Ca$_2$SiO$_4$ (No. 70); MS0; cell volume 746.8 Å³; number of atoms in the cell 56
Mg$_2$Hg$_2$Se$_3$S (No. 6); mBEEF; volume of the conventional unit cell 215.3 Å³; number of atoms in the cell 8; volume per atom 26.91 Å³
K$_6$BiSbS$_8$ (No. 8); GGA-PBE; cell volume 987.8 Å³; number of formula units Z 2; volume per atom 30.87 Å³
La$_2$ScCrS$_6$ (No. 14); r²SCAN; volume of the unit cell 433.0 Å³; number of atoms in the cell 20
Y$_2$CoIn$_8$ (No. 123); PET-OMat-S (machine-learned potential); unit cell volume (11 atoms) 259.2 Å³; volume per atom 23.56 Å³
In$_4$AlAs$_5$ (No. 82); PET-OMat-S (machine-learned potential); unit cell volume 565.1 Å³; number of formula units Z 2; volume per atom 28.26 Å³
PbGe (No. 216); PET-OMat-S (machine-learned potential); cell volume (8 atoms) 268.2 Å³; volume per atom 33.52 Å³
BaMg2O3 (P-3m1); r²SCAN; volume of the unit cell 75.89 Å³; number of atoms in the cell 6; volume per atom 12.65 Å³
Ba$_3$SeO$_6$ (No. 148); MACE-MPA-0+D3(BJ) (machine-learned potential); unit cell volume (hexagonal axes, 30 atoms) 484.3 Å³
GaAl5Sb6 (Pmm2); MACE-MPA-0 (machine-learned potential); cell volume V 358.7 Å³; number of formula units Z 1; volume per atom 29.89 Å³
HgCd(SCN)4 (I-4); r²SCAN; cell volume 572.6 Å³; number of atoms in the cell 28
NaMgAsO4 (I-4); r²SCAN; conventional cell volume (14 atoms) 211.4 Å³
Zn$_3$NiTe$_5$ (No. 143); r2SCAN+rVV10; unit cell volume 1920 Å³; number of formula units Z 8
RuRh$_3$Al$_4$ (No. 123); OFR2; conventional cell volume (Z = 1) 105.0 Å³
W$_2$TeO$_9$ (No. 65); PET-OMat-S (machine-learned potential); cell volume 369.3 Å³; number of formula units Z 2; volume per atom 15.39 Å³
D023 HfAl$_3$; PET-MAD (a learned potential that was trained on r2SCAN), at its own relaxed structure and not DFT's; unit cell volume (Z = 4) 269.6 Å³